DFT results

We ran r²SCAN with HSE06 band edges on the Cr_{Al} defect in cubic Bi3Al5O12 (space group #230) (24d site (0.38, 0, 0.25), growth conditions most favorable to the defect) (remark: further charges may be stable) and found that its energy of formation for net charge +3 with the electron chemical potential at the VBM is -3.06 eV, its energy of formation for net charge +2 with the electron chemical potential at the VBM is -2.18 eV, its energy of formation for net charge +1 with the electron chemical potential at the VBM is -0.99 eV, its energy of formation for net charge 0 with the electron chemical potential at the VBM is 1.54 eV, its energy of formation for net charge -1 with the electron chemical potential at the VBM is 4.47 eV and its energy of formation for net charge -2 with the electron chemical potential at the VBM is 8.36 eV. When 119Sn Mössbauer spectroscopy of tetragonal La2YSnN (space group #123) is calculated with r²SCAN+rVV10, the Sn Mössbauer shift δ (w.r.t. CaSnO3 or SnO2) is 1.75 mm/s, the Sn quadrupole splitting is 0.63 mm/s, the electric field gradient Vzz at Sn is -7.63 ×10²¹ V/m² and the Sn-site field-gradient asymmetry parameter is 0.00. We ran PBEsol on RhNi7 (space group Fm-3m) (-2.4% biaxial strain in the (001) plane, other dimensions held) and found that its average nearest-neighbor distance ⟨dNN⟩ is 2.428 Å, its distance from rhodium to the closest atom in its first coordination shell is 2.428 Å and its distance from rhodium to the furthest atom in its first coordination sphere is 2.458 Å. When orthorhombic Ru2RhNiAl4 (space group #25) is calculated with MACE-MPA-0 (machine-learned potential), the average volume per atom is 13 A^3/atom. When GeSi2Se6 (space group C2/c) is calculated with r²SCAN+rVV10, the E(VB) − E(VB−1) is 0.21 eV. We ran HSE06 on monoclinic InAlBP3 (space group #8) (in the InAlBAs3 lattice) and found that its calculated minimum direct band gap is 1.584 eV. When tetragonal Mn3Co4Ge (space group #139) is calculated with r²SCAN, the shear modulus μ is 116 GPa and the Young modulus is 293 GPa. We ran HSE06 on tetragonal WMoVCrC2 (space group #99) and found that its average DOS within approximately ±0.2 eV of the Fermi level is 0.337 states/eV per atom, its arithmetic mean of the Voigt and Reuss shear moduli is 194.1 GPa, its Young's modulus (Voigt–Reuss–Hill average) is 488.2 GPa, its elastic stiffness coefficient c11 is 618.3 GPa, its elastic stiffness coefficient c12 is 218.2 GPa and its elastic stiffness coefficient c13 is 200.4 GPa.